crystal; space group; case; functional; remark; result; observed
Ti3C2As; P63/mmc; (10-10) plane strained biaxially by -3%, remaining dimensions unchanged; r2SCAN; -; "electronic density of states near the Fermi level (within about 0.4 eV) 0.378 states/eV per atom; mean in-plane stress σ_∥ (positive = tensile) -16.09 GPa"; -
Sc4Ir3RhPt4Zn4; P-43m; -; PBEsol; -; electronic density of states near the Fermi level (within about 0.4 eV) 0.371 states/eV per atom; -
TiNbMnRu; P4mm; -; PBEsol; -; electronic density of states near the Fermi level (within about 0.4 eV) 0.410 states/eV per atom; -
tetragonal Pt2Si; -; -; mBEEF; -; electronic density of states near the Fermi level (within about 0.4 eV) 0.243 states/eV per atom; -
MnZn3O4; P-43m; -; PBEsol; -; "electronic density of states near the Fermi level (within about 0.4 eV) 0.318 states/eV per atom; DOS spin polarization near E_F 96.82 %; VRH shear modulus G 31.66 GPa; Young's modulus (Voigt–Reuss–Hill average) 88.32 GPa; largest normal-mode wavenumber at the simulation cell's Brillouin-zone center 511.9 cm-1; largest local magnetic moment (spin contribution) 3.990 μ_B"; -
Hg2NbF6; P-31m; neutral antisite niobium on the mercury sublattice, 27-atom simulation cell; PBEsol; doubtful: the cell isn't fully relaxed; electronic density of states near the Fermi level (within about 0.4 eV) 0.290 states/eV per atom; -
MnFeNiGa; Imm2; -; r2SCAN; -; "electronic density of states near the Fermi level (within about 0.4 eV) 0.649 states/eV per atom; DOS spin polarization near E_F 51.52 %; largest normal-mode wavenumber at the simulation cell's Brillouin-zone center 288.0 cm-1; largest local magnetic moment (spin contribution) 3.185 μ_B"; -
Ba2CuGa3Ge4; C222; -; r2SCAN; -; electronic density of states near the Fermi level (within about 0.4 eV) 0.285 states/eV per atom; -
Hf2AlN; R-3m; neutral vacant hafnium site, 28-atom simulation cell; HSE06; -; electronic density of states near the Fermi level (within about 0.4 eV) 0.259 states/eV per atom; -
ordered Ga2Si0.75Ge0.25O; C2; -3% biaxial strain parallel to (100); optPBE-vdW; -; electronic density of states near the Fermi level (within about 0.4 eV) 0.080 states/eV per atom; -
AuCu4; Immm; neutral vacant copper site (next to 4 Au and 8 Cu), 35-atom simulation cell; BEEF-vdW; -; electronic density of states near the Fermi level (within about 0.4 eV) 0.290 states/eV per atom; -
Sc2ZrO; Cmmm; -; HSE06; -; electronic density of states near the Fermi level (within about 0.4 eV) 0.653 states/eV per atom; -
CrN; I4/mmm; uniaxial [100] strain of -2%; TASK; -; "electronic density of states near the Fermi level (within about 0.4 eV) 0.279 states/eV per atom; largest local magnetic moment (spin contribution) 2.766 μ_B"; unstrained CrN (phase not stated): ordered moment = 2.36 μB (for Cr, 4.2 K, low-temperature distorted phase, neutron diffraction)
Sc2Re2BC2; P1; -; rVV10; -; electronic density of states near the Fermi level (within about 0.4 eV) 0.406 states/eV per atom; -
TiNb3CN3; Pm-3m; sulfur substitutional on carbon, 1-in-4 replacement; OFR2; -; electronic density of states near the Fermi level (within about 0.4 eV) 0.425 states/eV per atom; -
AgZn4; I4/mmm; neutral Ag vacancy, 25-atom cell; AM05; -; electronic density of states near the Fermi level (within about 0.4 eV) 0.272 states/eV per atom; -
Sc4CoRu3C8; I-42m; -; vdW-DF3-opt1; -; electronic density of states near the Fermi level (within about 0.4 eV) 0.436 states/eV per atom; -
MgCoPtIn; P4/mmm; -; vdW-DF-cx; -; electronic density of states near the Fermi level (within about 0.4 eV) 0.753 states/eV per atom; -
Cd2SnPbBi4; I-4; -; LDA; -; "electronic density of states near the Fermi level (within about 0.4 eV) 0.176 states/eV per atom; VRH shear modulus G 13.23 GPa; Young's modulus (Voigt–Reuss–Hill average) 35.71 GPa; largest normal-mode wavenumber at the simulation cell's Brillouin-zone center 150.4 cm-1; E_mix (ref. CdSnBi2 and CdPbBi2, both I-42d) -0.278 meV atom⁻¹; Voigt-Reuss-Hill Poisson ratio ν_VRH 0.349"; -
ordered Hf0.5Zr0.25Ti0.25Si; Pm; -; LDA; -; electronic density of states near the Fermi level (within about 0.4 eV) 0.338 states/eV per atom; -
Cr2NiPtN; P4/mmm; -; r2SCAN; -; "electronic density of states near the Fermi level (within about 0.4 eV) 0.811 states/eV per atom; DOS spin polarization near E_F 42.56 %"; -
Ba5Ga; P4/mmm; -; r2SCAN+SOC; -; electronic density of states near the Fermi level (within about 0.4 eV) 1.333 states/eV per atom; -
Mg2Ge; Pnma; +1.6% biaxial strain in the (001) plane; LDA; -; "electronic density of states near the Fermi level (within about 0.4 eV) 0.203 states/eV per atom; energy relative to the unstrained structure 3.528 meV atom⁻¹; mean in-plane stress σ_∥ (positive = tensile) 1.788 GPa"; -
PtAl8; I4/mmm; neutral interstitial helium atom, 27-atom simulation cell; PBEsol; -; electronic density of states near the Fermi level (within about 0.4 eV) 0.352 states/eV per atom; -